Simulation summary

| Compound | Symmetry | Theory | Net magnetic moment [μB per formula unit] |
|---|---|---|---|
| tetragonal Sc₅Rh₁₅B | P4/mmm | r²SCAN | 0.00 |
| tetragonal Ag₂CrF₆ | P4₂/mnm | r²SCAN+U | 2.00 |
| triclinic CdIn₃AsTe₄ | P1 | HSEsol | 0.00 |
| monoclinic La₈CoZn₂ | C2/m | r²SCAN | 0.00 |